Q: What does r²SCAN+rVV10 give for Au1 Br1 I1 (P1̄)?
A: The absorption cross section per particle volume (C_abs/V) for a small sphere immersed in water, 400 to 700 nm is 17 μm²/μm³ and the absorption cross section per particle volume (C_abs/V) for a small sphere immersed in water, 700 to 1350 nm is 9.2 μm²/μm³.

Task: estimate the r²SCAN result for Nb₂Pd₃Pt₄ intermetallic (C2/m).
Answer: absorption cross section per particle volume (C_abs/V) for a small sphere immersed in water, 400 to 700 nm 7.3 μm²/μm³ and absorption cross section per particle volume (C_abs/V) for a small sphere immersed in water, 700 to 1350 nm 3.5 μm²/μm³

Q: What does r²SCAN give for B2 C2 Er1 (P4/mbm)?
A: The absorption cross section per particle volume (C_abs/V) for a small sphere immersed in water, 400 to 700 nm is 25 μm²/μm³ and the absorption cross section per particle volume (C_abs/V) for a small sphere immersed in water, 700 to 1350 nm is 15 μm²/μm³.

Task: estimate the r²SCAN result for Ti3Ge (Pm-3m).
Answer: absorption cross section per particle volume (C_abs/V) for a small sphere immersed in water, 400 to 700 nm 16 μm²/μm³ and absorption cross section per particle volume (C_abs/V) for a small sphere immersed in water, 700 to 1350 nm 5.5 μm²/μm³

Q: What does r²SCAN give for Cu4 Ge2 Sc3 Si2 (Immm)?
A: The absorption cross section per particle volume (C_abs/V) for a small sphere immersed in water, 400 to 700 nm is 12 μm²/μm³ and the absorption cross section per particle volume (C_abs/V) for a small sphere immersed in water, 700 to 1350 nm is 4.8 μm²/μm³.

Task: estimate the r²SCAN result for Sr₃Ca₄Au₄ intermetallic (Immm).
Answer: absorption cross section per particle volume (C_abs/V) for a small sphere immersed in water, 400 to 700 nm 55 μm²/μm³ and absorption cross section per particle volume (C_abs/V) for a small sphere immersed in water, 700 to 1350 nm 6.0 μm²/μm³

Task: estimate the r²SCAN result for the calcium copper germanide Ca₂Cu₃Ge (P6₃/mmc).
Answer: absorption cross section per particle volume (C_abs/V) for a small sphere immersed in water, 400 to 700 nm 19 μm²/μm³ and absorption cross section per particle volume (C_abs/V) for a small sphere immersed in water, 700 to 1350 nm 5.5 μm²/μm³

Task: estimate the r²SCAN result for LT-TbTiGe.
Answer: absorption cross section per particle volume (C_abs/V) for a small sphere immersed in water, 400 to 700 nm 14 μm²/μm³ and absorption cross section per particle volume (C_abs/V) for a small sphere immersed in water, 700 to 1350 nm 5.3 μm²/μm³

Task: estimate the r²SCAN result for the lanthanum rhodium silicide La₂Rh₃Si₅ (Ibam).
Answer: absorption cross section per particle volume (C_abs/V) for a small sphere immersed in water, 400 to 700 nm 15 μm²/μm³ and absorption cross section per particle volume (C_abs/V) for a small sphere immersed in water, 700 to 1350 nm 7.2 μm²/μm³

Task: estimate the r²SCAN result for V₅Cr₄Fe intermetallic (P4/mmm).
Answer: absorption cross section per particle volume (C_abs/V) for a small sphere immersed in water, 400 to 700 nm 7.4 μm²/μm³ and absorption cross section per particle volume (C_abs/V) for a small sphere immersed in water, 700 to 1350 nm 5.3 μm²/μm³

Task: estimate the r²SCAN result for Sc₂Pt₂Sn intermetallic (P4/mbm).
Answer: absorption cross section per particle volume (C_abs/V) for a small sphere immersed in water, 400 to 700 nm 16 μm²/μm³ and absorption cross section per particle volume (C_abs/V) for a small sphere immersed in water, 700 to 1350 nm 3.9 μm²/μm³

Q: What does r²SCAN give for HfCu₂Au₂ intermetallic (R3̄m)?
A: The absorption cross section per particle volume (C_abs/V) for a small sphere immersed in water, 400 to 700 nm is 17 μm²/μm³ and the absorption cross section per particle volume (C_abs/V) for a small sphere immersed in water, 700 to 1350 nm is 7.8 μm²/μm³.